[DFT (r2SCAN)] In4PSb3 (space group P3m1): volume of the conventional unit cell = 262.1 Å³, number of formula units Z = 1
[DFT (r2SCAN)] tetragonal NaLaGeO4 (space group P4/nmm): volume of the conventional unit cell (14 atoms) = 177.5 Å³, volume per atom = 12.68 Å³
[DFT (r2SCAN)] Ti2RuO6 (space group P42/mnm): volume of the conventional unit cell (18 atoms) = 189.5 Å³, volume per atom = 10.53 Å³
[r2SCAN+U+rVV10] trigonal KMnNpCl6 (space group P-31c): volume of the conventional unit cell (18 atoms) = 532.8 Å³
[r2SCAN+rVV10] cubic Mg3WN4 (space group P-43m): volume of the conventional unit cell (8 atoms) = 102.3 Å³
[r2SCAN+rVV10] tetragonal Hf3Te2 (space group I4/mmm): volume of the conventional unit cell = 247.6 Å³, number of atoms in the cell = 10, volume per atom = 24.76 Å³
[DFT (PBEsol)] tetragonal Sc2FeCuCo4C2 (space group I4/mmm): volume of the conventional unit cell = 217.6 Å³, number of formula units Z = 2
[DFT (r2SCAN)] trigonal K4SeSO6 (space group P3m1): volume of the conventional unit cell (12 atoms) = 220.8 Å³
[DFT (r2SCAN)] YZnGa2 (space group Cmcm): volume of the conventional unit cell (Z = 4) = 300.0 Å³, volume per atom = 18.75 Å³
[MACE-MPA-0 (machine-learned potential)] hexagonal HfTiC2 (space group P-6m2) (remark: doubtful: it relaxed to a cell whose proportions differ from the given one's by over 8%): volume of the conventional unit cell = 46.03 Å³, number of formula units Z = 1
[r2SCAN+rVV10] hexagonal Sr5Bi3 (space group P63/mcm): volume of the conventional unit cell = 606.7 Å³, number of atoms in the cell = 16
[TM] monoclinic RbInAs (space group C2/m): volume of the conventional unit cell (Z = 4) = 388.2 Å³, volume per atom = 32.35 Å³